At the DFT-PBEsol level, elpasolite Cs2NaYF6 [Fm-3m] shows a lowest optical phonon at the zone centre (negative if imaginary) of 60.97 cm⁻¹, a mean lattice thermal conductivity at 300 K of 0.767 W/(m K) and a mean lattice thermal conductivity at 300 K with a single isotope of each element of 0.767 W/(m K).
At the Stillinger-Weber (force field) level, Cd5S3Te2 [Imm2] shows a lowest optical phonon at the zone centre (negative if imaginary) of 54.52 cm⁻¹.
At the DFT-r2SCAN level, Be3ZnS2Se2 [R3m, rhombohedral] (-1.5% biaxial strain in the (0001) plane) shows a lowest optical phonon at the zone centre (negative if imaginary) of 61.45 cm⁻¹, a mean electronic relative permittivity of 5.490, a long-wavelength refractive index (mean over directions) of 2.343 and a birefringence (extraordinary less ordinary index) of 0.034.
At the DFT (LDA) level, chalcopyrite MgSiAs2 [I-42d, tetragonal] (+3% biaxial strain in the (001) plane, other dimensions held) shows a lowest optical phonon at the zone centre (negative if imaginary) of 81.54 cm⁻¹.
According to SevenNet-0 (machine-learned potential), Ba3Sc2Cu2O5Se2 [I4/mmm, tetragonal] has a lowest optical phonon at the zone centre (negative if imaginary) of 33.16 cm⁻¹.
At the PET-OMAD-S (machine-learned potential) level, Pd6BBi2 [Fm-3m, cubic] shows a lowest optical phonon at the zone centre (negative if imaginary) of 49.10 cm⁻¹.
At the DFT-HSE06 level, La2Au [Fm-3m, cubic] shows a lowest optical phonon at the zone centre (negative if imaginary) of 72.37 cm⁻¹.
At the DFT-PBEsol level, wolframite-type ScTaO4 (-2% uniaxial strain along [010]) shows a lowest optical phonon at the zone centre (negative if imaginary) of 112.6 cm⁻¹, a mean electronic relative permittivity of 5.128 and a long-wavelength refractive index (mean over directions) of 2.264.
According to DFT-PBEsol, MgLaAg2Cu2 [P-3m1, trigonal] has a lowest optical phonon at the zone centre (negative if imaginary) of 61.82 cm⁻¹.
At the MACE-MPA-0+D3(BJ) (machine-learned potential) level, In2TeS4 [C2/m, monoclinic] (-2.25% biaxial strain in the (001) plane) shows a lowest optical phonon at the zone centre (negative if imaginary) of 39.06 cm⁻¹.
According to PET-OMAD-S (machine-learned potential), W2CuCS2 [P3m1, trigonal] has a lowest optical phonon at the zone centre (negative if imaginary) of 86.40 cm⁻¹.
According to DFT (LDA), IrSi2 [I4/mcm] has a lowest optical phonon at the zone centre (negative if imaginary) of 86.70 cm⁻¹.